First-principles data

Formula  Space group  Case  Functional  Remark  Result
Ag2ZnSiS4  Pc  Si on Zn's site  r2SCAN with HSE06 band edges  further charges may be stable  zero phonon line (hole capture at charge +1) 1.77 eV; relaxation energy (hole capture at charge +1) 0.82 eV; mean phonon energy (hole capture at charge +1) 33 meV; lower bound on the Huang Rhys factor (hole capture at charge +1) 25.3; classical barrier to nonradiative capture (hole capture at charge +1) 0.27 eV; emission peak if radiative (hole capture at charge +1) 0.95 eV
scheelite-type YVO4  #88  molybdenum-for-vanadium substitution  r2SCAN with HSE06 band edges  further charges may be stable  zero phonon line (hole capture at charge 0) 3.48 eV; relaxation energy (hole capture at charge 0) 0.69 eV; mean phonon energy (hole capture at charge 0) 88 meV; emission peak if radiative (hole capture at charge 0) 2.79 eV
Na14Mg2Te9  #147  antisite sodium on the magnesium sublattice  r2SCAN+rVV10 with HSE06 band edges  further charges may be stable  zero phonon line (electron capture at charge 0) 2.04 eV; relaxation energy (electron capture at charge 0) 0.48 eV; mean phonon energy (electron capture at charge 0) 20 meV; lower bound on the Huang Rhys factor (electron capture at charge 0) 23.8; classical barrier to nonradiative capture (electron capture at charge 0) 1.25 eV; emission peak if radiative (electron capture at charge 0) 1.56 eV
β-BeO  -  beryllium self-interstitial  r2SCAN with HSE06 band edges  further charges may be stable  zero phonon line (hole capture at charge +1) 6.73 eV; relaxation energy (hole capture at charge +1) 2.36 eV; mean phonon energy (hole capture at charge +1) 95 meV; lower bound on the Huang Rhys factor (hole capture at charge +1) 24.8; classical barrier to nonradiative capture (hole capture at charge +1) 2.03 eV; emission peak if radiative (hole capture at charge +1) 4.38 eV